DFT results

According to SevenNet-l3i5 (machine-learned potential), CuLaOTe in P4/nmm, #129 has a conventional cell volume of 164.0 Å³ and a number of formula units Z of 2. At the r2SCAN+rVV10 level, Rb2Zn3O4 (rubidium zinc oxide) in Iba2, #45 shows a conventional cell volume of 527.8 Å³ and a number of atoms in the cell of 36. At the PET-OMat-S (machine-learned potential) level, intermetallic CoPtNi in I4mm, #107 shows a conventional cell volume (Z = 2) of 75.56 Å³. According to GGA-PBEsol, InHg2LiSe2S2 in P-4, #81 has a conventional cell volume of 407.4 Å³, a number of formula units Z of 2 and a volume per atom of 25.46 Å³. According to r2SCAN meta-GGA, intermetallic FeRh2Pt in P4/mmm, #123 has a conventional cell volume of 55.44 Å³, a number of atoms in the cell of 4 and a volume per atom of 13.86 Å³. At the mBEEF level, Hf2InO in P63/mmc shows a conventional cell volume (Z = 2) of 130.2 Å³. At the SevenNet-l3i5 (machine-learned potential) level, PtNiGe (platinum nickel germanide) in I-4m2, #119 shows a conventional cell volume (6 atoms) of 93.00 Å³. At the GGA-PBE level, ZrSiO4 in C2221, #20 shows a conventional cell volume (Z = 8) of 1031 Å³. According to PBEsol+D3(BJ), 4H-SiC in P63mc, #186 has a conventional cell volume of 81.72 Å³ and a number of atoms in the cell of 8. According to DFT-LDA, IrOsThAsP in P4/nmm, #129 has a conventional cell volume of 169.7 Å³ and a number of atoms in the cell of 10. At the PET-MAD-S 1.6 (machine-learned potential) level, Zr2Ti2NbN5 (zirconium titanium niobium nitride) in C2/m, #12 shows a conventional cell volume of 217.1 Å³ and a number of formula units Z of 2. According to GGA-PBEsol, intermetallic Pd3Zn in R-3m, #166 has a conventional cell volume (hexagonal axes) of 169.5 Å³ and a number of atoms in the cell of 12. At the revTPSS level, wurtzite-derived BeSiN2 shows a conventional cell volume of 134.6 Å³ and a number of atoms in the cell of 16. According to r2SCAN meta-GGA, intermetallic La5Bi3 in P63/mcm, #193 has a conventional cell volume of 554.5 Å³ and a number of atoms in the cell of 16. At the r2SCAN meta-GGA level, Ba2ScO4 (barium scandium oxide) in I4/mmm, #139 shows a conventional cell volume (Z = 2) of 232.5 Å³. At the r2SCAN meta-GGA level, intermetallic LuRh3Tl2 in P-3m1, #164 shows a conventional cell volume (Z = 1) of 106.1 Å³ and a volume per atom of 17.68 Å³.